Computed values

With SevenNet-0 (machine-learned potential), we obtain for Ge7C [Cm, monoclinic] (remark: doubtful: it relaxed to a cell whose proportions differ from the given one's by over 8%; without LO-TO splitting) a highest zone-center phonon of 529 cm-1. With r2SCAN+U, we obtain for Sr4CoFeO8 [Cmmm] a mean spins with what they induce (Co) of 3.9 μB and a mean spins with what they induce (Fe) of 3.1 μB. Calculations on C26H34N4O10 [P-1, triclinic] with r2SCAN+rVV10 yield a mean Bader charge (C) of 0.26 e, a mean Bader charge (H) of 0.34 e, a mean Bader charge (O) of -1.27 e and a mean Bader charge (N) of -1.36 e. Calculations on GaNiSi2O6 [R3, rhombohedral] with r2SCAN yield a formation energy of -2.00 eV/atom. With r2SCAN, we obtain for Sn2OsNiNb2 [I-42d, tetragonal] a volume of 18.9 Å³/atom. Calculations on Ni9MnCr2 [P4/mmm, tetragonal] with r2SCAN yield an electrons per atom (filled shells, Cr 3d) of 5.1, a band centre from the Fermi level (filled shells, Cr 3d) of -2.12 eV, an electrons per atom (filled shells, Mn 3d) of 5.7, a band centre from the Fermi level (filled shells, Mn 3d) of -2.62 eV, an electrons per atom (filled shells, Ni 3d) of 8.8 and a band centre from the Fermi level (filled shells, Ni 3d) of -2.20 eV. With r2SCAN+SOC, we obtain for a neutral missing Pd atom in AuPd2 [I4/mmm, tetragonal] (27-atom cell) a density of states within about 0.4 eV of the Fermi level of 1.119 states/eV per atom. Calculations on Si-site Cr in 4H-SiC with the study of a defect (r2SCAN, against HSE06's band edges) yield a defect's formation energy in mid-gap, under the growth that favours it of 1.84 eV. With r2SCAN, we obtain for AlRh2Sr2 [Immm, orthorhombic] (remark: metallic, and in good metals electrons carry most of the heat) a bulk over shear modulus of 2.17, a longitudinal sound speed of 4.04 km/s, a transverse sound speed of 2.15 km/s, a mean sound speed of 2.41 km/s, a Debye temperature of 252 K and a minimum lattice thermal conductivity of 0.57 W/(m K). Calculations on Sn6Sb2AsTe3 [C2/m] with r2SCAN+rVV10 yield a plasma frequency of 5.58 eV, a rms Fermi velocity of 7.86 ×10⁵ m/s, a resistivity times mean free path of 13.6 ×10⁻¹⁶ Ω m², a lowest plasma frequency of 5.11 eV, a highest plasma frequency of 6.11 eV and a resistivity times mean free path along best axis of 11.8 ×10⁻¹⁶ Ω m². With r2SCAN+rVV10, we obtain for CdMg2Ag2Te4 (001) [C2/m, monoclinic] a surface energy of 0.45 J/m2. Calculations on Re4W2Ta [I4mm, tetragonal] with PBEsol yield a density of states within about 0.2 eV of the Fermi level of 0.796 states/eV per atom.